Simulation summary

F1 O1 Ti1 (P4/mmm) / r²SCAN / transparency bandwidth above the lowest plasmon energy: 1.99 eV / energy width of the hyperbolic regime: 0.71 eV / C*_ab: 31 / CIE 1976 lightness (L*): 75 / CIELAB a*: 3 / CIELAB yellow-blue coordinate b*: 31